r2SCAN meta-GGA gives CoMg14Ni [Amm2] a resistivity times mean free path along worst axis of 17.7 ×10⁻¹⁶ Ω m² and a spin polarisation of current of 30 %.

r²SCAN+rVV10 predicts that copper(II) fluorosulfate [P-1] (remark: without LO-TO splitting) has a highest zone-center phonon of 1288 cm-1.

r2SCAN meta-GGA gives AlPd5Zn2 [I4/mmm] an interband ε2 (3 eV) of 9.6 and an interband ε2 (5 eV) of 5.5.

r2SCAN meta-GGA predicts that La2PdSn3 [Pmm2] has a mean Bader basin volume (La) of 24.7 Å³, a mean Bader basin volume (Pd) of 26.3 Å³ and a mean Bader basin volume (Sn) of 30.6 Å³.

r²SCAN+rVV10 predicts that tetragonal MoO2(001) on a LiCl(100) substrate has a shortest distance across of 1.90 Å and an interface dipole of 0.64 eV.

HSE06 hybrid DFT gives LuCrPoO6 [P-31c] a calculated band gap of 1.8 eV.

r2SCAN meta-GGA predicts that BC2Li3 [C2/m] has a contrast of the reflectance between polarisations at 633 nm of 77 points.

r²SCAN+rVV10 gives C16H15NO4S [P-1] a calculated least direct gap of 3.17 eV.